Calculated properties

CrMnAs in F$\bar{4}$3m, cubic | r2SCAN | plasma frequency: 4.41 eV | Fermi-surface rms average of v$_{F}$: 5.45 ×10⁵ m/s | λ × ρ$_{0}$: 14.1 ×10⁻¹⁶ Ω m² | charge-current spin polarization P$_{j}$: 75 %